DFT results

Y3Ga5TiO14 (P321); HSE; calculated E$_{g}$^dir 4.96 eV; calculated band gap with SOC 4.96 eV
alpha-V$_{2}$O$_{5}$, +1.5% shear strain between [010] and [100]; r²SCAN; average distance from each atom to its closest neighbor 1.686 angstrom; distance from V to its farthest first-shell neighbor 2.028 angstrom
Ta$_{2}$S$_{5}$ (C2/m); r²SCAN; calculated electronic band gap 0.85 eV
SrFeBi2O6 (R3), +3% uniaxial strain along [0001], other dimensions held; PET-OMat-S (machine-learned potential); total energy per atom referenced to zero strain 5.277 meV per atom; stress along the uniaxial loading direction (positive for tension) 3.634 GPa